We ran r2SCAN+rVV10 on C8H12NNaO10 (space group P-1) and found that its abs(CQ) for N is 1.22 MHz and its highest NQR transition frequency for N is 0.996 MHz. We ran PBEsol+DMFT at 600 K, paramagnetic on Ruddlesden-Popper Sr3Fe2O7 (double counting: following, bands: pbesol, kelvin: 600) and found that its PM-state E_gap (DMFT) is 0.0 eV, its largest long-time local moment (z component, paramagnetic DMFT) is 3.75 μB and its maximum root-mean-square z component of the instantaneous local moment in DMFT is 3.911 μB. When amorphous 55.2Al2O3–17.2B2O3–27.6TiO2 (mol%) is calculated with r2SCAN with HSE06's shift (remark: a learned potential made the glass), the computed Tauc band gap is 4.517 eV and the refractive index (633 nm) is 1.765. We ran r²SCAN on ZnIn7 (space group Fm-3m) and found that its electronic density of states at the Fermi level N(EF) is 0.39 per eV per atom.